{"compound": "Ag2Hf(BO3)2", "space_group": "C2/m", "system": "electrons", "method": "HSE06+SOC", "S at carrier concentration 1e+18 cm⁻³ and T = 900 K [μV/K]": -532, "S at carrier concentration 1e+19 cm⁻³ and T = 900 K [μV/K]": -335, "S at carrier concentration 1e+20 cm⁻³ and T = 900 K [μV/K]": -154}